Simulation summary

## Mn₂MgSe₃ (1 0 3) surface (space group Immm), terminated by Mn2MgSe3 over Mn2MgSe3, from the bulk band edges
HSE06 results
surface ionization energy: 5.2 eV

## Bi₂TlK₂F₁₀ (0 0 1) surface (space group P4/mbm)
r2SCAN results
surface ionization energy: 6.7 eV

## ZnSr₃ON₂ (1 1 0) surface (space group P4/mmm)
r²SCAN+rVV10 results
surface ionization energy: 3.0 eV

## ZnAl2O4 spinel (space group Fd-3m), (111) surface, ending in half a plane of Al over Zn, from the bulk band edges
r2SCAN results
surface ionization energy: 4.8 eV

## C₄H₈CuN₄O₈ (1 0 0) surface (space group C2/c), terminated by H over CN, from the bulk band edges
r²SCAN+rVV10 results
surface ionization energy: 5.8 eV

## gamma-Li₃PO₄ (2 1 0) surface, terminated by Li over O and Li, from the bulk band edges
r2SCAN results
surface ionization energy: 6.3 eV

## NdP₅ (0 1 0) surface (space group P2₁/m), terminated by P over P, P and P, from the bulk band edges
HSE06 results
remark: 4f levels left out
surface ionization energy: 5.3 eV

## W₂Ag₂O₇ (0 1 0) surface (space group P-1), terminated by a half-occupied layer of O over O, from the bulk band edges
HSE06 results
surface ionization energy: 8.3 eV

## Al₂Bi₂Ag₂S₃Cl₈ (0001) surface (space group P-62c), terminated by Cl over Al, from the bulk band edges
r²SCAN+rVV10 results
surface ionization energy: 6.9 eV

## antiferroelectric KCN (0 1 0) surface, terminated by KCN over KCN, from the bulk band edges
HSE06 results
surface ionization energy: 7.3 eV

## NiAs-type MgSe (11-24) surface (space group P6₃/mmc)
r2SCAN results
surface ionization energy: 5.5 eV

## Sr₃GeN₃ (10-11) surface (space group R-3), terminated by Sr over N, from the bulk band edges
HSE06 results
surface ionization energy: 2.3 eV